Computed values

1. GdHg2Sn [Fm-3m]: r2SCAN meta-GGA formation enthalpy -0.33 eV/atom
2. NiOs₂O₆ [P4₂/mnm, no. 136]: r2SCAN meta-GGA formation enthalpy -1.17 eV/atom
3. Zr₃Zn [Pm3̄m, no. 221]: HSE06 hybrid DFT formation enthalpy -0.08 eV/atom
4. C6H10Cl4N4Pt [P-1]: MACE-MPA-0 (machine-learned potential) (remark: doubtful: it includes the strain energy of another functional's geometry) formation enthalpy -0.23 eV/atom
5. Ca4Mg3Zn2 [C2/m]: r2SCAN meta-GGA formation enthalpy -0.12 eV/atom
6. Ca₆SeS₅ [C2/m, no. 12]: DFT (PBEsol) formation enthalpy -2.19 eV/atom
7. K₄SeS [R3̄m, no. 166]: r²SCAN+rVV10 formation enthalpy -1.28 eV/atom
8. Ba₄ZnGa [P4/mmm, no. 123]: r²SCAN+rVV10 formation enthalpy -0.24 eV/atom
9. SrZn2MoN4 [Pnma]: r2SCAN meta-GGA formation enthalpy -0.60 eV/atom
10. SrCu9Sn4 [I4/mcm]: r2SCAN meta-GGA formation enthalpy -0.15 eV/atom
11. C₁₉H₁₂BrN₃O₂ [P1̄, no. 2]: r²SCAN+rVV10 formation enthalpy 0.01 eV/atom
12. KPrGeSe₄ [P2₁, no. 4]: r²SCAN+rVV10 formation enthalpy -1.33 eV/atom
13. MgSn₂ [P6̄2m, no. 189]: r2SCAN meta-GGA formation enthalpy 0.08 eV/atom
14. HgPo [Fm-3m]: r2SCAN meta-GGA formation enthalpy 0.02 eV/atom
15. Ti₂Mo [I4/mmm, no. 139]: r²SCAN+rVV10 formation enthalpy -0.04 eV/atom
16. KScPuBr₆ [P3̄1c, no. 163]: r²SCAN+rVV10 formation enthalpy -1.91 eV/atom
17. CaMg₃Ni₈ [R3m, no. 160]: r2SCAN meta-GGA formation enthalpy -0.14 eV/atom
18. Tb₂O(SeO₃)₂ [P4₂/ncm, no. 138]: r2SCAN meta-GGA formation enthalpy -2.35 eV/atom
19. ilmenite-type CaPbO₃: r2SCAN meta-GGA formation enthalpy -1.96 eV/atom
20. ScMnRh₂ [P4/mmm, no. 123]: r2SCAN meta-GGA formation enthalpy -0.80 eV/atom
21. LuInSi₂O₇ [C2, no. 5]: DFT-LDA (remark: doubtful: it includes the strain energy of another functional's geometry) formation enthalpy -3.10 eV/atom
22. InGa₂BAsP₃ [Cm, no. 8]: HSE06 hybrid DFT formation enthalpy -0.20 eV/atom
23. Cs₂SN₂ [R3̄m, no. 166]: MS2 (remark: doubtful: it includes the strain energy of another functional's geometry) formation enthalpy -0.67 eV/atom
24. Bi₂O₂Te [I4/mmm, no. 139]: r²SCAN+D3(BJ)-ATM formation enthalpy -0.99 eV/atom
25. BiTa₂S₇ [Pm, no. 6]: r²SCAN+rVV10 formation enthalpy -0.81 eV/atom
26. Au₂Ga₂Sb [P6₃/mmc, no. 194]: r²SCAN+SOC formation enthalpy -0.15 eV/atom
27. ThScNi [Ima2, no. 46]: r2SCAN meta-GGA formation enthalpy -0.22 eV/atom
28. LaTi4Sb12 [Im-3]: r2SCAN meta-GGA formation enthalpy -0.28 eV/atom
29. Rb₂BiTeO₆ [R3̄m, no. 166]: r2SCAN meta-GGA formation enthalpy -1.35 eV/atom
30. ZnSb₂Te [R3m, no. 160]: r²SCAN+D3(BJ) formation enthalpy -0.17 eV/atom
31. SrLa2Fe2O7 [I4mm]: r²SCAN+U formation enthalpy -2.86 eV/atom
32. chromite (FeCr₂O₄): DFT-LDA formation enthalpy -1.84 eV/atom [lab value: formation enthalpy = -1444.7 kJ/mol (chromite, 298 K)]